[dielectric-dependent PBE0] film of a-SrO on InAlAs₂ (remark: a learned potential made the glass; this method failed its lab check): theoretical insulator gap = 4.125 eV
[r2SCAN meta-GGA] Ta₃AgO₈ (P2₁/c, #14): mean electron mass = 3.50 electron masses
[r2SCAN meta-GGA] Ti₄Y₂O₁₁ (C2/c, #15): static permittivity = 26
[r2SCAN+rVV10 shifted to the HSE06 gap] Cs3Pb2I2Cl5 (I4/mmm): onset of direct absorption at 1 per μm = 2.98 eV, theoretical onset above band gap = 0.01 eV, onset of direct absorption at 10 per μm = 3.67 eV, direct absorption at 589 nm = 0.00 per μm, efficiency of an ideal solar cell 0.5 μm thick by direct absorption = 4.7 %
[SCAN] MgCaSb (I4/mmm, #139): density of states within about 0.2 eV of the Fermi level = 0.211 states/eV per atom
[r2SCAN+rVV10] CCPS (P2₁/c, #14): field gradient Vzz (Cu) = 6.16 ×10²¹ V/m², field gradient's asymmetry (Cu) = 0.05, quadrupole coupling size (Cu) = 32.8 MHz, highest NQR line (Cu) = 16.4 MHz, field gradient Vzz (Cr) = -1.02 ×10²¹ V/m², field gradient's asymmetry (Cr) = 0.93
[HSE06 hybrid DFT] Li3Sc2PuS6 (C2/m): theoretical band gap = 2.2 eV
[r2SCAN with HSE06 band edges] Y2(CO3)3 (I213), Ca on Y's site, in the growth that favours it most (remark: further charges may be stable): formation energy with Fermi level at valence band top (charge 0) = 1.35 eV, formation energy with Fermi level at valence band top (charge -1) = 3.53 eV
[HISS] VZr₃Te₈ (R3̄m, #166), nanosheet, 1 layer: density of states within about 0.2 eV of the Fermi level = 0.159 states/eV per atom, spin polarisation near the Fermi level = 16.46 %, largest spin moment on one atom = 2.095 μB
[r2SCAN meta-GGA] a-Si₀.₆La₀.₂₅Al₀.₁₅O₀.₇₅N₀.₇ (remark: a learned potential made the glass): static dielectric constant = 12.531
[HSE06 with independent particles] aragonite-type lanthanum borate: Abbe number on HSE06's bands = 58.4, electronic permittivity by independent particles on HSE06's bands = 3.29, absorption coefficient at 193 nm on HSE06's bands = 0 per μm
[HSE06 hybrid DFT] GaIn₂P₂As (Cm, #8): mean electron mass = 0.08 electron masses